Computed values

1. CdZn<sub>2</sub>S<sub>2</sub>Se (I-4m2): DFT (PBEsol) lowest zone-centre optic mode frequency (negative when imaginary) 59.32 1/cm, orientation-averaged phonon thermal conductivity at room temperature 12.35 W/mK, phonon thermal conductivity κ<sub>ph</sub> in the plane normal to c at room temperature 13.27 W/mK, average lattice thermal conductivity of the isotopically pure crystal at room temperature 12.88 W/mK